Crystal	Space group	Method	Result
barium zincate (BaZnO2)	P3_121, no. 152	r2SCAN+rVV10	frequency of the lowest-lying optic mode at the zone centre 78 cm-1; highest zone-centre phonon wavenumber with the longitudinal-optical (LO) correction 640 cm-1; mean infrared-active phonon frequency 186 cm-1
HfOs	Pm-3m	r2SCAN	frequency of the lowest-lying optic mode at the zone centre 156 cm-1; highest zone-centre vibrational wavenumber excluding the longitudinal-optical (LO) shift 156 cm-1
TlAgSe	Pnma, no. 62	r2SCAN+rVV10	frequency of the lowest-lying optic mode at the zone centre 24 cm-1; highest zone-centre phonon wavenumber with the longitudinal-optical (LO) correction 162 cm-1; mean infrared-active phonon frequency 53 cm-1
Tl2I3Br	I4mm	r2SCAN+rVV10	frequency of the lowest-lying optic mode at the zone centre 20 cm-1; highest zone-centre phonon wavenumber with the longitudinal-optical (LO) correction 169 cm-1
KAu2P	P4/nmm, no. 129	r2SCAN+rVV10	frequency of the lowest-lying optic mode at the zone centre 47 cm-1; highest zone-centre phonon wavenumber with the longitudinal-optical (LO) correction 307 cm-1
Cd3Te3O8Cl2	P2_12_12, no. 18	r2SCAN+D4	frequency of the lowest-lying optic mode at the zone centre 54 cm-1; highest zone-centre phonon wavenumber with the longitudinal-optical (LO) correction 729 cm-1; lowest principal static relative permittivity 11.16
MgGa2	P-62m	PBEsol	frequency of the lowest-lying optic mode at the zone centre 68 cm-1; highest zone-centre vibrational wavenumber excluding the longitudinal-optical (LO) shift 214 cm-1
rubidium germanium chloride (RbGeCl3)	R3c, no. 161	r2SCAN+rVV10	frequency of the lowest-lying optic mode at the zone centre 35 cm-1; highest zone-centre phonon wavenumber with the longitudinal-optical (LO) correction 314 cm-1; mean infrared-active phonon frequency 78 cm-1